DFT results

crystal & symmetry & case & method & remark & result \\
\hline
Hf2Mo3 & R-3m & - & DFT-r2SCAN & - & density 12.17 g/cm³; mean distance to the nearest neighbour 2.751 Å; lattice constant a 4.599 Å; lattice constant c 14.41 Å; mean distance from the Hf site to its 14 nearest neighbours 3.028 Å \\
Zn2SiS4 & I-42m & - & Boltzmann equation in the hybrid HSE06 & - & share of the lattice thermal conductivity that is tunnelling between modes at 300 K by the Boltzmann equation in HSE06 0.80 %; ratio of the best direction's lattice thermal conductivity to the worst's at 300 K by the Boltzmann equation in HSE06 1.42; lattice thermal conductivity in its worst direction at 300 K by the Boltzmann equation in HSE06 11.60 W/(m K); mean width of the phonons, as a share of their frequency, at 300 K by the Boltzmann equation in HSE06 1.57 %; mean lattice thermal conductivity in HSE06 at 300 K 13.2 W/(m K) \\
Mg-Al-Si-O glass (cation ratio Mg:Al:Si = 39:35:26) & - & - & r2SCAN+rVV10 & a learned potential made the glass; this method failed its lab check; its conductivities tend to be low & Allen-Feldman thermal conductivity (100 K) 0.547 W/(m K); Allen-Feldman thermal conductivity (150 K) 0.825 W/(m K); Allen-Feldman thermal conductivity (200 K) 1.02 W/(m K); Allen-Feldman thermal conductivity (250 K) 1.16 W/(m K); Allen-Feldman thermal conductivity (400 K) 1.39 W/(m K); Allen-Feldman thermal conductivity (500 K) 1.46 W/(m K) \\
CaPtO3 & Cmcm & at 300 K & DFT-r2SCAN & - & lattice thermal conductivity (a) 47 W/(m K); lattice thermal conductivity (b) 12 W/(m K); lattice thermal conductivity (c) 22 W/(m K) \\
CaTlSbBr2Cl4 & C2 & -1.5% strain applied along the [001] axis & DD-r2SCANH & - & calculated smallest direct gap 4.924 eV \\
hcp Cu & P63/mmc & - & MACE-MPA-0 (machine-learned potential) & - & lowest optical phonon at the zone centre (negative if imaginary) 105.1 cm⁻¹ \\
K2NaLiTe2 & P-4m2 & - & DFT-PBEsol & - & volume 31.9 Å³/atom \\
K5BaH7 & Cmcm & - & DFT-r2SCAN & - & energy of formation -0.34 eV/atom \\
HfGa3 & I4/mmm & - & DFT-r2SCAN & - & plasma frequency 5.04 eV; rms Fermi velocity 8.49 ×10⁵ m/s; resistivity times mean free path 17.9 ×10⁻¹⁶ Ω m²; lowest plasma frequency 3.94 eV; highest plasma frequency 5.51 eV; resistivity times mean free path along best axis 15.3 ×10⁻¹⁶ Ω m² \\
Mg2CoSe3 & Pmn2_1 & - & r2SCAN+rVV10 & - & net moment 0.00 μB/atom \\
InTe2O5F & C222_1 & - & DFT-r2SCAN & - & bulk over shear modulus 1.25; longitudinal sound speed 3.86 km/s; transverse sound speed 2.40 km/s; mean sound speed 2.64 km/s; Debye temperature 321 K; minimum lattice thermal conductivity 0.80 W/(m K) \\
VP2 & I4/mcm & - & DFT-r2SCAN & - & net moment 0.00 μB/atom \\
Rb3Ag2CaCl9 & P-3m1 & - & r2SCAN+rVV10 & - & electrons per atom (filled shells, Rb 4p) 6.0; band centre from the Fermi level (filled shells, Rb 4p) -9.72 eV; electrons per atom (filled shells, Ag 4d) 9.5; band centre from the Fermi level (filled shells, Ag 4d) -3.62 eV; electrons per atom (filled shells, Cl 3p) 5.6; band centre from the Fermi level (filled shells, Cl 3p) -2.33 eV \\
La2YAg2Al7 & R-3m & - & DFT-r2SCAN & - & reflectance (450 nm) 62 %; reflectance (550 nm) 62 %; reflectance (633 nm) 62 %; reflectance (650 nm) 61 % \\
CaAgGa2Si & Imm2 & in the unit cell of CaCuGa2Si & mBEEF & - & density of states within about 0.2 eV of the Fermi level 0.186 states/eV per atom \\
wurtzite GaSb & - & C-on-Sb substitution & DFT-HSE06 & - & transition level above valence band (0/-1) 0.02 eV; transition level below conduction band (0/-1) 0.72 eV \\
CdAs2 & P2_1/c & - & r2SCAN+rVV10 & - & elastic constant (C11) 81.0 GPa; elastic constant (C12) 42.9 GPa; elastic constant (C13) 40.9 GPa; elastic constant (C22) 72.7 GPa; elastic constant (C23) 24.5 GPa; elastic constant (C33) 86.5 GPa \\
PdCoO2 delafossite & - & - & DFT (LDA) & - & density of states within about 0.2 eV of the Fermi level 0.231 states/eV per atom; mean Fermi velocity 3.874 10⁵ m/s \\
TiV2C & Cmcm & - & DFT-r2SCAN & - & colour CIELAB (L*) 77; colour CIELAB (a*) 1; colour CIELAB (b*) -1; colour CIELAB (C*) 1 \\
CaBi3O6 & R-3 & - & DFT-r2SCAN & - & width of hyperbolic range 1.14 eV; mean interband ε2 from 800 to 2500 nm 1.1 \\
Ga2Se2S & I4_1md & - & r2SCAN+rVV10 & - & mean phonon frequency (Ga) 178 cm-1; mean phonon frequency (Se) 159 cm-1; mean phonon frequency (S) 220 cm-1 \\
LaRu2Si2N & I4/mmm & - & DFT-r2SCAN & - & permittivity at 633 nm (ε1) 6.1; permittivity at 633 nm (ε2) 12 \\
Sr2Cu3ZnSb4 & P-4m2 & - & DFT-r2SCAN & - & mean interband ε2 from 800 to 2500 nm 8.8 \\
Y3AlSi3 & Cmcm & - & DFT-r2SCAN & - & bulk modulus 93 GPa \\